Simulation summary

compound & symmetry & case & method & remark & result \\
\hline
monoclinic Ni$_3$Sn$_4$ (100) surface & C2/m, no. 12 & Sn-terminated, with Ni beneath & r2SCAN meta-GGA & - & average surface formation energy 1.13 J/m2; mean direction-averaged surface stress (tensile positive) 0.3 N/m \\
orthorhombic CrO (110) surface & Cccm, no. 66 & terminated by half a layer of Cr, with CrO$_2$ beneath & r²SCAN+U & - & surface energy γ 1.0 J/m2 \\
cubic BaZrO$_3$(110) on top of tetragonal CuInSe$_2$(110) & - & - & r²SCAN+rVV10 with HSE06 band edges & - & valence band offset ΔE$_v$ (positive if lower in the substrate) -2.55 eV; conduction band offset ΔE$_c$ (positive if lower in the substrate) 1.39 eV \\
Fe13Co2 & C2/m & - & DFT (PBEsol) & - & magnetic moment 2.2 μB/atom \\
rhombohedral K$_2$TaNbO$_6$ & R3m, no. 160 & 2/2 superlattice & HSE06 hybrid DFT & - & median energy of optical excitations 9.125 eV \\
triclinic C$_6$H$_{16}$N$_2$O$_7$P$_2$Zn & P$\bar{1}$, no. 2 & - & r²SCAN+rVV10 & - & elastic constant C$_{24}$ -3.0 GPa; elastic constant C$_{25}$ -0.6 GPa; elastic constant C$_{26}$ -12.3 GPa; elastic constant C$_{34}$ 4.7 GPa; elastic constant C$_{35}$ -1.1 GPa; elastic constant C$_{36}$ -0.8 GPa \\
cubic ZnCuAl$_4$O$_8$ & F$\bar{4}$3m, no. 216 & - & AM05 & doubtful: it includes the strain energy of another functional's geometry & ΔH$_{mix}$ relative to ZnAl$_2$O$_4$ (Fd$\bar{3}$m) and CuAl$_2$O$_4$ (Fd$\bar{3}$m) 2.380 meV atom⁻¹ \\
ZnMnSnO4 & P4122 & - & r²SCAN+U & - & atomic volume 12 A^3/atom \\
AgInTe2 & I-42d & Zn substituting for In, 1 in 8 & r²SCAN+rVV10 & doubtful & substitution energy E$_{sub}$ 0.4 eV \\
NaLaHf2S6 & C2/m & - & r2SCAN meta-GGA & - & calculated bandgap energy 2.3 eV \\
tetragonal La$_2$Zr$_2$O$_5$Se$_2$ & I4/mmm, no. 139 & 300 K & r2SCAN meta-GGA & - & lattice thermal conductivity κ$_L$ in the a direction 8.8 W/mK; κ$_{ph}$ ∥ b 8.8 W/mK; κ$_L$,c 2.9 W/mK \\
BiCuS2 & Pnma & interstitial Bi, in the growth that favours it most & r²SCAN+rVV10 with HSE06 band edges & further charges may be stable & defect formation energy of the +3 charge state for E$_F$ at the valence band edge -0.07 eV; defect formation energy of the +1 charge state for E$_F$ at the valence band edge 1.32 eV \\
monoclinic GaCl & C2/m, no. 12 & - & r²SCAN+rVV10 shifted to the HSE06 gap & - & calculated absorption onset relative to the band gap 0.07 eV; optical absorption edge at 10 μm⁻¹ (direct transitions only) 1.45 eV; ideal solar conversion efficiency of a 0.5 micron thick PV cell without phonon-assisted absorption 31.1 % \\
orthorhombic ordered In$_{0.75}$Ga$_{0.25}$N & Pmn2$_1$, no. 31 & carriers: electrons & HSE06 hybrid DFT & - & HSE06 electron effective mass along the lightest direction 0.11 mₑ; HSE06 conduction-band effective mass in the heavy-mass direction 0.11 mₑ; assured conduction-band density of states effective mass at the HSE06 level 0.10 mₑ; HSE06 Fermi surface complexity factor for electrons 0.9; assured electron complexity factor (HSE06) 0.9; smallest vertical energy difference, up to 5 eV, between the electron band and the next band near the conduction band edge in HSE06 3.01 eV \\
ScZrMoO6 & P42nm & at 600 K & r²SCAN+U & - & median heat-carrier MFP 4.5 nm; median speed of heat-carrying phonons 3.7 km s⁻¹; median relaxation time τ of the heat carriers 1.3 ps \\
cubic Cd$_7$Sn & Fm$\bar{3}$m, no. 225 & - & HSE06 hybrid DFT & - & E$_{form}$ 0.0 eV atom⁻¹ \\